{"formula": "tetragonal SnNi6Ge", "sg": "P4/mmm", "xc": "DFT-r2SCAN", "volume of the conventional unit cell [Å³]": 94.32, "number of formula units Z": 1}
{"formula": "tetragonal PtBaRb2O4", "sg": "I-4m2", "xc": "OFR2", "volume of the conventional unit cell [Å³]": 291.3, "number of formula units Z": 2}
{"formula": "AcPaO4", "sg": "R-3m", "xc": "r2SCAN+rVV10", "volume of the conventional unit cell (hexagonal axes) [Å³]": 545.0, "number of atoms in the cell": 36}
{"formula": "orthorhombic AlGa2NAs2", "sg": "Imm2", "xc": "DFT-PBE", "volume of the conventional unit cell (12 atoms) [Å³]": 224.5}